Calculated properties

| compound | space group | theory | remark | result |
|---|---|---|---|---|
| lautite (CuAsS) | Pnma | r2SCAN + SOC | The undoped crystal's own electrons and holes change the coefficient by 10 μV/K or more up to 10¹⁹ per cm³ at 300 K, up to 10²⁰ at 600 K and up to 10²⁰ at 900 K, and the second set's often at heavier doping and lower temperature too. Those values, of which some even have their sign reversed, hang on the overlap, and on giving electrons and holes the same relaxation time. r2SCAN can close a real gap. HSE06 gives these bands a gap of 0.57 eV | undoped Seebeck coefficient (a, 300 K) -84 μV/K; undoped Seebeck coefficient (a, 600 K) 1 μV/K; undoped Seebeck coefficient (a, 900 K) 77 μV/K; undoped Seebeck coefficient (b, 300 K) -67 μV/K; undoped Seebeck coefficient (b, 600 K) -118 μV/K; undoped Seebeck coefficient (b, 900 K) -134 μV/K |
| orthorhombic Cd4OS3 | No. 31 | r2SCAN + SOC | The undoped crystal's own electrons and holes change the coefficient by 10 μV/K or more up to 10¹⁸ per cm³ at 900 K, and the second set's often at heavier doping and lower temperature too. Those values hang on the gap, and on giving electrons and holes the same relaxation time. r2SCAN usually makes a gap too narrow. HSE06 gives these bands a gap of 1.77 eV | undoped Seebeck coefficient (600 K) -779 μV/K; undoped Seebeck coefficient (900 K) -519 μV/K |
| orthorhombic RhAsS | No. 29 | r2SCAN + SOC | The undoped crystal's own electrons and holes change the coefficient by 10 μV/K or more up to 10¹⁸ per cm³ at 900 K, and the second set's often at heavier doping and lower temperature too. Those values hang on the gap, and on giving electrons and holes the same relaxation time. r2SCAN usually makes a gap too narrow. HSE06 gives these bands a gap of 1.83 eV | undoped Seebeck coefficient (900 K) 149 μV/K |
| HgP2 | R3m | HSE06 + SOC | - | undoped Seebeck coefficient (a, 600 K) -331 μV/K; undoped Seebeck coefficient (a, 900 K) -194 μV/K; undoped Seebeck coefficient (c, 600 K) -567 μV/K; undoped Seebeck coefficient (c, 900 K) -397 μV/K |
| monoclinic Zr2TiSe6 | No. 12 | HSE06 + SOC | - | undoped Seebeck coefficient (best conducting, 300 K) 291 μV/K; undoped Seebeck coefficient (best conducting, 600 K) 64 μV/K; undoped Seebeck coefficient (best conducting, 900 K) 11 μV/K; undoped Seebeck coefficient (second, 300 K) 277 μV/K; undoped Seebeck coefficient (second, 600 K) 143 μV/K; undoped Seebeck coefficient (second, 900 K) 102 μV/K |
| Ba2AgSi3 | Fddd | r2SCAN + SOC | The undoped crystal's own electrons and holes change the coefficient by 10 μV/K or more up to 10¹⁹ per cm³ at 300 K, up to 10²⁰ at 600 K and up to 10²¹ at 900 K, and the second set's often at heavier doping and lower temperature too. Those values, of which some even have their sign reversed, hang on the gap, and on giving electrons and holes the same relaxation time. r2SCAN usually makes a gap too narrow | undoped Seebeck coefficient (a, 600 K) -105 μV/K; undoped Seebeck coefficient (a, 900 K) -118 μV/K; undoped Seebeck coefficient (b, 300 K) -87 μV/K; undoped Seebeck coefficient (b, 600 K) -74 μV/K; undoped Seebeck coefficient (b, 900 K) -76 μV/K |
| triclinic Ge7Si25 | No. 1 | HSE06 + SOC | - | undoped Seebeck coefficient (600 K) -109 μV/K; undoped Seebeck coefficient (900 K) -38 μV/K |
| rhombohedral BiScS3 | No. 161 | r2SCAN + SOC | The undoped crystal's own electrons and holes change the coefficient by 10 μV/K or more up to 10¹⁸ per cm³ at 900 K, and the second set's often at heavier doping and lower temperature too. Those values hang on the gap, and on giving electrons and holes the same relaxation time. r2SCAN usually makes a gap too narrow. HSE06 gives these bands a gap of 1.61 eV | undoped Seebeck coefficient (a, 600 K) 301 μV/K; undoped Seebeck coefficient (a, 900 K) 262 μV/K; undoped Seebeck coefficient (c, 600 K) -159 μV/K; undoped Seebeck coefficient (c, 900 K) -66 μV/K |
| orthorhombic ordered In0.2Al0.8Sb | No. 44 | r2SCAN + SOC | - | undoped Seebeck coefficient (600 K) -126 μV/K; undoped Seebeck coefficient (900 K) -138 μV/K |
| hexagonal TmCuSn | No. 194 | r2SCAN + SOC | The undoped crystal's own electrons and holes change the coefficient by 10 μV/K or more up to 10²¹ per cm³ at 300 K, up to 10²¹ at 600 K and up to 10²¹ at 900 K, and the second set's often at heavier doping and lower temperature too. Those values, of which some even have their sign reversed, hang on the overlap, and on giving electrons and holes the same relaxation time. r2SCAN can close a real gap. In the DFT code and without spin-orbit coupling, HSE06 gives these bands no gap | undoped Seebeck coefficient (300 K) -2 μV/K; undoped Seebeck coefficient (600 K) -4 μV/K; undoped Seebeck coefficient (900 K) -5 μV/K |
| Mg3In2Se6 | R3 | r2SCAN + SOC | - | undoped Seebeck coefficient (900 K) -664 μV/K |